Computed values

- URh2Si2 (P4/nmm): r²SCAN (remark: doubtful) volume of the conventional unit cell 165.9 Å³, number of atoms in the cell 10
- monoclinic GaAlSb2 (Cm): AM05 (remark: doubtful: it relaxed to a cell whose proportions differ from the given one's by over 8%) conventional cell volume 183.2 Å³, number of formula units Z 2
- In2Ga2N3As (Pm): GGA-PBEsol unit-cell volume 142.7 Å³, number of atoms in the cell 8, volume per atom 17.84 Å³
- rhombohedral In2GeS (R-3m): HSE03 volume of the unit cell (hexagonal axes, Z = 3) 272.0 Å³
- monoclinic InGaAl2BSb5 (Cm): PET-MAD-S 1.6 (machine-learned potential) volume of the conventional unit cell 553.9 Å³, number of atoms in the cell 20, volume per atom 27.70 Å³
- TiTe (P4/nmm): GGA-PBEsol volume of the conventional unit cell 85.80 Å³, number of formula units Z 2
- orthorhombic ZrMo2C2 (Immm): HSE volume of the unit cell (10 atoms) 132.0 Å³
- cubic gold (Fm-3m): TPSS volume of the unit cell (4 atoms) 69.85 Å³